Computed values

La-Ni-Au-Sn compound La₂Ni₄AuSn₃ in P-4m2 / DFT-r2SCAN / CIELAB lightness L* 75 / a* 5 / colour coordinate b* 8 / CIELAB chroma C* 9
barium platinum silicide BaPt₂Si in Pnma / DFT-r2SCAN / Vzz(Ba) -9.23 ×10²¹ V/m² / barium electric field gradient (EFG) asymmetry parameter 0.14 / modulus of the barium nuclear quadrupole coupling e²Qq/h 52.6 MHz / highest pure quadrupole resonance frequency of barium 26.4 MHz / Vzz(Si) -1.87 ×10²¹ V/m²
Fm-3m Fe₃Si(110)/F-43m GaAs(110) / r2SCAN+rVV10 (remark: this method failed a lab check: work of separation) / W_sep 2.19 J/m^2
WMo₂Se₂Te₄ in P3m1 / DFT (LDA) / formation energy from the elements -0.38 eV per atom
RbAgCaH4 in I4mm, on the lattice of RbKCaH4 / GW (G0W0 from HSE06) / theoretical minimum vertical band gap 4.235 eV
Co-Pt compound Co₂Pt₃ in I4/mmm, (101) facet, terminated by Co over Pt / DFT-r2SCAN / tensile surface stress τ averaged over in-plane directions 1.4 N/m
Sr-Cu-Zn-Sn compound Sr₂Cu₃ZnSn₄ in P-4m2 / DFT-r2SCAN / reflectivity (450 nm) 47 % / reflectivity (550 nm) 41 % / reflectivity (633 nm) 45 % / reflectivity (650 nm) 47 %
barium rhodium oxide BaRh₄O₈ in R-3m / DFT-r2SCAN / magnetic moment 0.00 μ_B/atom
thallium zirconium fluoride Tl₃ZrF₇ in R3m / DFT-r2SCAN / electron band mass 0.78 mₑ
Sr-Y-Pt compound SrYPt₁₀ in Pmmm / DFT-r2SCAN / interband ε2 at 3 eV 12 / interband ε2 at 5 eV 6.2
MgPSe₃/SnS vdW heterojunction / HSE06 with r2SCAN's spin-orbit shift / theoretical Eg(bottom layer) 2.13 eV / theoretical Eg(top layer) 3.04 eV
silicon lanthanum aluminum oxide glass (Si₀.₄La₀.₃₇Al₀.₂₃O₁.₇) / r2SCAN+rVV10 (remark: a learned potential made the glass) / harmonic vibrational heat capacity per unit mass at 100 K 0.201 kJ/(kg K) / harmonic vibrational heat capacity per unit mass at 150 K 0.297 kJ/(kg K) / harmonic vibrational heat capacity per unit mass at 200 K 0.373 kJ/(kg K) / harmonic vibrational heat capacity per unit mass at 250 K 0.434 kJ/(kg K) / harmonic vibrational heat capacity per unit mass at 300 K 0.482 kJ/(kg K) / harmonic vibrational heat capacity per unit mass at 400 K 0.550 kJ/(kg K)
Y2Rh2Au in P4/mbm / DFT-r2SCAN / g(EF) 0.55 per eV per atom
CaRhN in P42/mmc / PET-OMAD-S (machine-learned potential) / C44 42.03 GPa / VRH Poisson's ratio 0.290 / longitudinal sound speed in the polycrystalline material 5.382 km/s / S-wave velocity of the polycrystalline material 2.927 km/s / θD^el 390.5 K
Ba-Ca-Ni compound BaCaNi in P2₁/m, +2% uniaxial strain along [100], other dimensions held / GAM / softest optical mode frequency at q = 0 (negative if unstable) 50.23 cm-1
Sn₃GeSe₄ in Pmn2₁ / r2SCAN+rVV10 / me* along c 0.22 mₑ / effective mass of electrons along the crystallographic a axis 0.29 mₑ / electron effective mass me* along the b direction 0.43 mₑ